Computed values

crystal	space group	theory	remark	result
As2S2Se	P21/c, monoclinic	rVV10	doubtful: it relaxed to a cell whose proportions differ from the given one's by over 8%	volume of the conventional unit cell (Z = 4) 493.6 Å³
MgHgSe2	Cm, monoclinic	MS1	-	cell volume V 446.6 Å³; number of formula units Z 4; volume per atom 27.91 Å³
B20-type RhGe	-	DFT (LDA)	-	cell volume V 111.5 Å³; number of atoms in the cell 8; volume per atom 13.94 Å³
CaMnAsH	P4/nmm	DFT (r2SCAN)	-	cell volume V 135.0 Å³; number of formula units Z 2
AuFeI4	I-4, tetragonal	MACE-MPA-0 (machine-learned potential)	not the ground state	unit cell volume (12 atoms) 523.8 Å³
Sc3AsO6	P-3, trigonal	r2SCAN+D4	-	unit-cell volume (40 atoms) 520.8 Å³
BaInAlGe2	P3m1, trigonal	rev-vdW-DF2	-	unit-cell volume (Z = 1) 138.3 Å³
Sc4PtAg	F-43m, cubic	DFT (r2SCAN)	-	unit cell volume 2013 Å³; number of atoms in the cell 96
Pd2Ga3	P-3m1, trigonal	DFT (PBEsol)	-	cell volume V (5 atoms) 80.36 Å³
Ta3Nb3Ge2	R32, rhombohedral	DFT (PBEsol)	-	cell volume V (hexagonal axes) 400.3 Å³; number of formula units Z 3
La13Bi11O24Se12	Amm2, orthorhombic	hybrid DFT (HSE06)	-	volume of the conventional unit cell (120 atoms) 2333 Å³
Al2PSb	R3m, rhombohedral	revPBE+D3(BJ)	-	unit cell volume (hexagonal axes, 12 atoms) 285.8 Å³
Ba2SOCl2	C2	r2SCAN+D3(BJ)	-	unit cell volume (12 atoms) 338.3 Å³
FeGaF5	C2/m	DFT (LDA)	-	conventional cell volume (Z = 2) 170.2 Å³
Hf3ZrO8	C2/m, monoclinic	DFT (PBE)	-	unit cell volume 302.3 Å³; number of formula units Z 2
hcp Re	P63/mmc	PET-OMAD-S (machine-learned potential)	-	unit cell volume 29.12 Å³; number of atoms in the cell 2
ZnB2O4	C2/c, monoclinic	SevenNet-l3i5 (machine-learned potential)	-	unit cell volume (28 atoms) 242.7 Å³
Hf3Mo2Se9Te	P3m1, trigonal	r2SCAN+rVV10	-	volume of the conventional unit cell 355.5 Å³; number of atoms in the cell 15
Al4AsPS3	P-6m2, hexagonal	DFT (PBE)	-	unit cell volume 177.3 Å³; number of formula units Z 1; volume per atom 19.70 Å³
M-type GdTaO4	C2/c, monoclinic	MACE-MPA-0 (machine-learned potential)	-	unit-cell volume (Z = 4) 311.2 Å³; volume per atom 12.97 Å³
Sr3NiCu2	Pnma, orthorhombic	DFT (r2SCAN)	-	unit cell volume 654.5 Å³; number of formula units Z 4
ThCo5	P6/mmm	DFT (r2SCAN)	-	unit cell volume 84.84 Å³; number of atoms in the cell 6
CaPd6Ag6	Immm, orthorhombic	DFT (r2SCAN)	-	unit cell volume (Z = 2) 456.0 Å³; volume per atom 17.54 Å³
CaFe(CO3)2	P-1, triclinic	r2SCAN+U	-	cell volume 109.6 Å³; number of atoms in the cell 10